r2SCAN+rVV10 predicts that amorphous Si91Zr9 oxynitride with 62% N (remark: a learned potential made the glass) has a volumetric mass density of 3.115 g/cm3, a Young's modulus of 190.427 GPa, a ⟨CN_cation⟩ of 4.177, a bond length averaged over all bonds of 1.762 Å and an energy of formation of -1.767 eV atom⁻¹.